First-principles data

monoclinic RhPd2Pt6 in C2/m / r²SCAN / formation energy per atom: 0.02 eV/atom
LaClBrI in R3m / DD-PBE0 / computed minimum direct band gap: 4.645 eV